With DFT (r2SCAN), we obtain for tetragonal GaWNb (I4mm, No. 107) (remark: doubtful: two programs disagree under PBEsol) an optical constant k at λ = 589 nm of 2.828.